MACE-MPA-0 (machine-learned potential) run on Sc2InAlN4 [R3m] finished: Hill shear modulus = 114.7 GPa, VRH Young's modulus = 288.0 GPa, C11 = 380.1 GPa, C12 = 133.2 GPa, C13 = 91.05 GPa, C33 = 376.7 GPa
PET-OMat-S (machine-learned potential) run on LuAu4Sn [P6/mmm] finished: Hill shear modulus = 10.30 GPa, VRH Young's modulus = 29.74 GPa, C11 = 137.3 GPa, C12 = 127.6 GPa, C13 = 54.62 GPa, C33 = 97.23 GPa
MACE-MPA-0 (machine-learned potential) run on Ni2AuSn [P4/mmm] finished: Hill shear modulus = 43.26 GPa, VRH Young's modulus = 117.3 GPa, C11 = 199.0 GPa, C12 = 94.85 GPa, C13 = 121.4 GPa, C33 = 151.8 GPa
PET-OMAD-S (machine-learned potential) run on TiCuZnSn [Pmmm] finished: Hill shear modulus = 57.58 GPa, VRH Young's modulus = 147.1 GPa, ν (Hill average) = 0.277, polycrystalline longitudinal elastic wave velocity vl = 4.865 km s⁻¹, shear sound speed (polycrystalline) = 2.700 km s⁻¹, elastic Debye temperature θD = 358.9 K
GGA-PBEsol run on Ag2CaGeCl6 [R3] finished: Hill shear modulus = 7.92 GPa, VRH Young's modulus = 22.32 GPa, C11 = 51.46 GPa, C12 = 35.46 GPa, C13 = 36.59 GPa
PET-OMat-S (machine-learned potential) run on Fe8RuNi [P3m1] finished: Hill shear modulus = 121.9 GPa, VRH Young's modulus = 285.9 GPa, C11 = 342.9 GPa, C12 = 94.19 GPa, C13 = 32.83 GPa, C33 = 314.1 GPa
WC run on SrCa3O4 [Pm-3m] finished: Hill shear modulus = 72.85 GPa, VRH Young's modulus = 178.7 GPa, C11 = 215.0 GPa, C12 = 55.93 GPa, C44 = 68.72 GPa
GGA-PBEsol run on Ba2AuO2Cl [R-3m] finished: Hill shear modulus = 14.15 GPa, VRH Young's modulus = 38.58 GPa, C11 = 73.90 GPa, C12 = 43.00 GPa, C13 = 32.37 GPa
PET-OMat-S (machine-learned potential) run on MgZnSi [P4_2/mmc], 1/1 superlattice finished: Hill shear modulus = 32.07 GPa, VRH Young's modulus = 80.72 GPa, ν (Hill average) = 0.259, polycrystalline longitudinal elastic wave velocity vl = 5.424 km s⁻¹, shear sound speed (polycrystalline) = 3.095 km s⁻¹, elastic Debye temperature θD = 380.6 K
MACE-MPA-0 (machine-learned potential) run on Sc4RhLi2Ga [R-3m] finished: Hill shear modulus = 41.59 GPa, VRH Young's modulus = 102.1 GPa, C11 = 116.6 GPa, C12 = 38.40 GPa, C13 = 30.43 GPa, C33 = 130.1 GPa
PET-OMat-S (machine-learned potential) run on Na2InAlS4 [I-4] finished: Hill shear modulus = 12.38 GPa, VRH Young's modulus = 33.02 GPa, C11 = 61.04 GPa, C12 = 26.00 GPa, C13 = 29.36 GPa, C33 = 30.25 GPa
GGA-PBEsol run on ZrTi3S8 [R-3m] finished: Hill shear modulus = 31.08 GPa, VRH Young's modulus = 77.17 GPa, ω_max(Γ) of the simulation cell = 371.9 cm⁻¹, ν (Hill average) = 0.241, polycrystalline longitudinal elastic wave velocity vl = 5.124 km s⁻¹, shear sound speed (polycrystalline) = 2.992 km s⁻¹
MACE-MPA-0 (machine-learned potential) run on HfZrAg [I4mm] finished: Hill shear modulus = 40.68 GPa, VRH Young's modulus = 108.2 GPa, C11 = 174.6 GPa, C12 = 55.54 GPa, C13 = 95.02 GPa, C33 = 115.6 GPa
MACE-MPA-0 (machine-learned potential) run on Y2MnNi4As3 [P-4m2] finished: Hill shear modulus = 46.60 GPa, VRH Young's modulus = 123.3 GPa, C11 = 187.9 GPa, C12 = 61.15 GPa, C13 = 97.90 GPa, C33 = 157.1 GPa
r2SCAN meta-GGA run on Pb2BiI [R-3m] finished: Hill shear modulus = 16.10 GPa, VRH Young's modulus = 41.21 GPa, C11 = 55.58 GPa, C12 = 19.46 GPa, C13 = 22.75 GPa, C33 = 41.51 GPa
PET-OMAD-S (machine-learned potential) run on Ag2Au6Sn [Immm] finished: Hill shear modulus = 19.56 GPa, VRH Young's modulus = 55.88 GPa, ω_max(Γ) of the simulation cell = 138.9 cm⁻¹, energy relative to the composition-weighted average of Ag8Sn and Au8Sn in their I4/mmm forms = -26.74 meV/atom, ν (Hill average) = 0.428, polycrystalline longitudinal elastic wave velocity vl = 3.128 km s⁻¹
GGA-PBEsol run on In2PAs [R-3m] finished: Hill shear modulus = 28.06 GPa, VRH Young's modulus = 71.89 GPa, C11 = 94.68 GPa, C12 = 35.29 GPa, C13 = 26.96 GPa, C33 = 126.5 GPa
MACE-MPA-0 (machine-learned potential) run on AgInTeSe [P1], P1 ordering, 58% unlike pairs finished: Hill shear modulus = 11.93 GPa, VRH Young's modulus = 32.37 GPa, ω_max(Γ) of the simulation cell = 181.2 cm⁻¹, energy relative to the ordered I212121 structure = -1.106 meV/atom, ν (Hill average) = 0.356, polycrystalline longitudinal elastic wave velocity vl = 3.101 km s⁻¹
PET-OMat-S (machine-learned potential) run on La2PtS [R-3m] finished: Hill shear modulus = 21.55 GPa, VRH Young's modulus = 58.02 GPa, C11 = 91.34 GPa, C12 = 42.80 GPa, C13 = 50.15 GPa, C33 = 97.98 GPa
PET-OMat-S+D3(BJ) (machine-learned potential) run on TlAlPSb [Pmm2] finished: Hill shear modulus = 23.69 GPa, VRH Young's modulus = 61.88 GPa, ω_max(Γ) of the simulation cell = 375.8 cm⁻¹, ν (Hill average) = 0.306, polycrystalline longitudinal elastic wave velocity vl = 3.867 km s⁻¹, shear sound speed (polycrystalline) = 2.044 km s⁻¹
PET-OMAD-S (machine-learned potential) run on HfYB4 [Pmmm] finished: Hill shear modulus = 179.3 GPa, VRH Young's modulus = 411.4 GPa, ν (Hill average) = 0.147, polycrystalline longitudinal elastic wave velocity vl = 7.348 km s⁻¹, shear sound speed (polycrystalline) = 4.725 km s⁻¹, elastic Debye temperature θD = 700.9 K
DFT-LDA run on Hf2N2Se [P6_3/mmc] finished: Hill shear modulus = 82.71 GPa, VRH Young's modulus = 215.6 GPa, C11 = 301.3 GPa, C12 = 166.2 GPa, C13 = 108.0 GPa